Zr2Ta2Rh in I4/mmm by PET-OMAD-S (machine-learned potential) -> unit cell volume (10 atoms) 181.8 Å³
Bi2TeS2 in Pnma by rev-vdW-DF2 -> unit cell volume 591.8 Å³, number of formula units Z 4, volume per atom 29.59 Å³
Pt5Ga3 in Pbam by GAM -> unit cell volume 244.0 Å³, number of formula units Z 2, volume per atom 15.25 Å³
Al5GaS6 in Cm by PET-OMAD-S+D3(BJ) (machine-learned potential) -> unit cell volume 487.6 Å³, number of atoms in the cell 24
Mo2P4O15 in P21 by r2SCAN+U -> unit cell volume (42 atoms) 578.3 Å³
Np2Pt2In in P4/mbm by DFT (LDA) (remark: not the ground state) -> unit cell volume (10 atoms) 206.9 Å³
LaYAg2 in P4/mmm by DFT (r2SCAN) -> unit cell volume (Z = 1) 102.6 Å³, volume per atom 25.65 Å³
CsBa2CrTe4 in C2221 by DFT (r2SCAN) -> unit cell volume (32 atoms) 1288 Å³, volume per atom 40.26 Å³
Ta2WMoS8 in Cm by DFT (LDA) -> unit cell volume 417.1 Å³, number of atoms in the cell 24, volume per atom 17.38 Å³
CS2 in Pa-3 by rev-vdW-DF2 -> unit cell volume 314.9 Å³, number of atoms in the cell 12
LiBiO2(OH)2 in C2/c by r2SCAN+rVV10 -> unit cell volume 335.4 Å³, number of formula units Z 4, volume per atom 10.48 Å³
RbHTeO3 in P1 by DFT (r2SCAN) -> unit cell volume 112.0 Å³, number of atoms in the cell 6, volume per atom 18.66 Å³
TlAlPAs in P-4m2 by DFT (PBEsol) -> unit cell volume (8 atoms) 198.0 Å³
SnSiO4 in Pmmm by rigid-ion Morse (force field) -> unit cell volume 122.0 Å³, number of formula units Z 2, volume per atom 10.17 Å³
NiCuAl in F-43m by DFT (LDA) -> unit cell volume 160.5 Å³, number of atoms in the cell 12
Ca2TeSe in Fd-3m by r2SCAN+rVV10 -> unit cell volume 1841 Å³, number of atoms in the cell 64